We ran r2SCAN+D4 on rhombohedral Bi3S4 [No. 166] and found that its conventional cell volume (hexagonal axes, Z = 3) is 554.0 Å³.

We ran r2SCAN on tetragonal CaH6IrNa [No. 129] and found that its unit cell volume is 190.0 Å³, its number of formula units Z is 2 and its volume per atom is 10.56 Å³.

We ran PBEsol on monoclinic AsMgO6V [No. 8] and found that its volume of the conventional unit cell is 223.9 Å³, its number of formula units Z is 2 and its volume per atom is 12.44 Å³.

We ran PET-OMat-S (machine-learned potential) on monoclinic PbSi7 [No. 6] and found that its unit-cell volume (8 atoms) is 180.1 Å³.

We ran PET-OMat-S (machine-learned potential) on tetragonal Ag2Al4Ni [No. 107] and found that its cell volume V is 216.4 Å³ and its number of atoms in the cell is 14.

We ran LAK on triclinic Ag2KS3Sb [No. 2] and found that its conventional cell volume (Z = 4) is 744.0 Å³.

When orthorhombic HfNTi3 [No. 31] is calculated with r2SCAN, the unit cell volume (Z = 2) is 155.5 Å³.

When tetragonal silicon(IV) oxide (SiO2) [No. 87] is calculated with PET-MAD-S 1.6 (machine-learned potential), the unit cell volume (24 atoms) is 225.7 Å³.

We ran revTPSS on triclinic HfMg4N8Si2Sn [No. 1] and found that its cell volume V (Z = 1) is 197.4 Å³.

When rhombohedral Co9V2W [No. 160] is calculated with r2SCAN, the unit cell volume (hexagonal axes, 36 atoms) is 395.6 Å³.

When rhombohedral cesium tribromogermanate [No. 160] is calculated with revPBE (remark: it relaxed far from the starting structure), the cell volume V (hexagonal axes) is 728.4 Å³ and the number of atoms in the cell is 15.

When monoclinic CuLaSe2 [No. 14] is calculated with r2SCAN, the volume of the conventional unit cell (16 atoms) is 373.8 Å³.